DFT results

orthorhombic dicalcium ferrite in Pnma, orthorhombic
functional: revPBE
remark: in its own antiferromagnetic order
magnetic moment per atom: 0.00 μB per atom

tetragonal MnCo2Al in P4/mmm, tetragonal
functional: r²SCAN
magnetic moment per atom: 1.03 μB per atom
experiment: MnCo2Al (L2_1 Heusler, Fm-3m): saturation moment per atom 1.01 μB

monoclinic AgMnInTe3 in Cm, monoclinic, UUD spin structure
functional: r²SCAN
magnetic moment per atom: 0.28 μB per atom

orthorhombic Zr5Co2Pd2 in Cmce, orthorhombic
functional: r²SCAN
magnetic moment per atom: 0.00 μB per atom

Cu2AgNi3O6 in C2/m
functional: GGA-PBEsol
magnetic moment per atom: 0.23 μB per atom

tetragonal Na2Fe2OSe2 in I4/mmm, tetragonal
functional: r²SCAN
magnetic moment per atom: 0.00 μB per atom

BaCuAu in P63/mmc
functional: r²SCAN
magnetic moment per atom: 0.00 μB per atom

tetragonal Mn2FeSi in P4/mmm, tetragonal
functional: GGA-PBEsol
magnetic moment per atom: 0.75 μB per atom

orthorhombic Tm3Ru2Ge3 in Cmcm, orthorhombic
functional: r²SCAN
remark: 4f moments left out
magnetic moment per atom: 0.00 μB per atom

Ta6VW in I4/mmm
functional: r²SCAN
magnetic moment per atom: 0.00 μB per atom

orthorhombic YSn2 in Cmcm, orthorhombic
functional: vdW-DF-cx
magnetic moment per atom: 0.00 μB per atom

orthorhombic yttrium indium oxide
functional: r²SCAN
magnetic moment per atom: 0.00 μB per atom

orthorhombic Sc4TiNi5 in Cmmm, orthorhombic
functional: r²SCAN
magnetic moment per atom: 0.00 μB per atom

NiTi11O24 in C2/m
functional: r²SCAN
magnetic moment per atom: 0.00 μB per atom

Li2RuSnO6 in Pnn2, (100) surface, 9.8 Å film
functional: vdW-DF
remark: doubtful: the smearing may have much effect on the result
magnetic moment per atom: 0.17 μB per atom

Ru3IrO8 in Immm
functional: r²SCAN
magnetic moment per atom: 0.04 μB per atom

tetragonal Cu2BeSnTe4 in I-4, tetragonal
functional: HSEsol
magnetic moment per atom: 0.00 μB per atom

tetragonal CaLa2Bi2 in I4/mmm, tetragonal
functional: r²SCAN
magnetic moment per atom: 0.00 μB per atom

monoclinic Fe2Zn5 in C2/m, monoclinic
functional: r²SCAN
magnetic moment per atom: 0.00 μB per atom

Mn4NiAuN2 in P-6m2, (11-20) surface, 4.2 Å film
functional: GGA-PBEsol
remark: doubtful
magnetic moment per atom: 1.12 μB per atom

rhombohedral BaMg2Ni9 in R-3m, rhombohedral
functional: r²SCAN
magnetic moment per atom: 0.31 μB per atom

Pt5Ni in Cmmm, (010) surface, 5.8 Å film
functional: PBEsol+SOC
magnetic moment per atom: 0.23 μB per atom

tetragonal CsGaSi2As4 in I-4m2, tetragonal
functional: HSE06+D3
magnetic moment per atom: 0.00 μB per atom

triclinic Ba3MoS6 in P1, triclinic
functional: r²SCAN
magnetic moment per atom: 0.00 μB per atom

orthorhombic indium tungstate
functional: HSE06
magnetic moment per atom: 0.00 μB per atom

orthorhombic RbNd2AgS4 in Cmcm, orthorhombic
functional: r2SCAN+rVV10
remark: 4f moments left out
magnetic moment per atom: 0.00 μB per atom

orthorhombic Ta20Os7Au3 in Amm2, orthorhombic
functional: r²SCAN
magnetic moment per atom: 0.00 μB per atom

Hg2MnZnS2Se2 in P1, +1.5% biaxial strain in the (001) plane
functional: r²SCAN
magnetic moment per atom: 0.00 μB per atom

NaW3Te3 in C2/m
functional: r2SCAN+rVV10
magnetic moment per atom: 0.00 μB per atom

La5Zn4 in C2/m
functional: r²SCAN
magnetic moment per atom: 0.00 μB per atom

MgPt7Si2 in I4/mmm
functional: r2SCAN+rVV10
magnetic moment per atom: 0.00 μB per atom

tetragonal FeMoSe4Cl in P4/nmm, tetragonal
functional: vdW-DF-C09
magnetic moment per atom: 0.00 μB per atom